Simulation summary

Crystal & Space group & Functional & Root-mean-square displacement of Ca along one axis at 0 K [Å] & Root-mean-square displacement of P along one axis at 0 K [Å] & Root-mean-square displacement of I along one axis at 0 K [Å] \\
\hline
Ca2 I1 P1 & R-3m & r2SCAN+rVV10 & 0.053 & 0.053 & 0.045 \\